Compound, Symmetry, Case, Theory, Remark, Result
ZnTiN2, I-42d, -, r2SCAN, -, high-frequency dielectric constant 7.40; ionic dielectric constant 7.11; RI 2.72; birefringence Δn 0.094; normal-incidence reflectivity from ε∞ 0.214; electronic polarizability volume 7.77 Å³ per formula unit
YAlF6, Fm-3m, "O_F, in the growth that favours it most", r2SCAN with HSE06 band edges, -, formation energy (EF = Eg/2) 1.98 eV
BaCaSi, Pnma, -, r2SCAN, -, maximum phonon frequency 254 cm⁻¹; frequency of the uppermost LO branch as q → 0 254 cm⁻¹; mean vibrational frequency 137 cm⁻¹; ΘD from the first moment of the phonon DOS 262 K; widest phononic band gap 11 cm⁻¹; zero-point energy (ZPE) 25.4 meV per atom
"InAlN (12.5% In)/AlGaN (6.25% Al), pseudomorphic on GaN(0001)", -, -, HSE06 with spin–orbit coupling, this method failed a lab check: barrier for holes, valence band offset Ev(first layer) − Ev(second layer) -0.416 eV